Simulation summary

NaCaBeF5 (C2/c) was studied in r²SCAN shifted to the HSE06 gap, where its direct absorption onset at α = 1 μm⁻¹ equals 9.00 eV, its theoretical absorption edge offset above Eg equals 0.13 eV, its direct absorption onset at α = 10 μm⁻¹ equals 10.02 eV, its direct optical absorption coefficient α at λ = 589 nm equals 0.00 per μm and its ideal solar cell efficiency for a 0.5 μm thick absorber with direct absorption only equals 0.0 %.
Within HSE06, a neutral missing N atom (site 1 of 4) in Ga2AlN2As (Pm, monoclinic) (24-atom supercell, referenced to the pure elements) (remark: doubtful: it includes the strain energy of another functional's geometry) is found to have a ΔEf of 2.24 eV.
Within r²SCAN, CsTbP4O12 (P21, monoclinic) is found to have a bulk modulus K of 58 GPa.
Within HSE06 with spin–orbit coupling, holes in the valence band of ordered Mg0.5Hg0.5Se (Cm, monoclinic) is found to have a maximum PF/τ at room temperature of 7.7 ×10¹⁰ W/(m K² s), a maximum PF/τ at 600 K of 22 ×10¹⁰ W/(m K² s) and a maximum PF/τ at 900 K of 37 ×10¹⁰ W/(m K² s).
Within r²SCAN, PbSb2O6-type CaSb2O6 (P-31m) (at 300 K) is found to have a phonon frequency below which 50% of the heat is carried of 86 cm⁻¹ and a phonon frequency below which 90% of the heat is carried of 217 cm⁻¹.
The (001) surface of Sn2Se3 (Pnma) (ending in Se over Sn) was studied in r²SCAN+rVV10, where its tensile surface stress τ averaged over in-plane directions equals 0.2 N/m.
Ca2InAlO5 (Cmc21, orthorhombic) was studied in r²SCAN, where its second-order elastic constant C44 equals 75.0 GPa, its second-order elastic constant C55 equals 57.2 GPa and its second-order elastic constant C66 equals 86.1 GPa.
SrAl2GeO6 (C2/c, monoclinic) was studied in r²SCAN (remark: without LO-TO splitting), where its maximum zone-center phonon frequency (no LO-TO splitting) equals 928 cm⁻¹.
Within r²SCAN, Ti3FeCo2 (P4/mmm, tetragonal) is found to have a d ln μ/d ln V of the magnetic moment μ of 2.98 and a modulus of hydrostatic compression of 149 GPa.
Within r²SCAN+rVV10, PtSe2(0001) [P-3m1]/Sc2O3(110) [Ia-3] (remark: this method failed a lab check: work of separation) is found to have a W_sep of 0.46 J m-2.
BaVI4 (P2/m, monoclinic) (uud spin arrangement) was studied in LDA, where its net spin moment equals 0.17 μ_B/atom.
Within HSE06, Pd substituting for Zr in Zr3O (R-3c) (1 in 24) is found to have an electronic density of states near the Fermi level (within about 0.4 eV) of 0.424 states/eV per atom.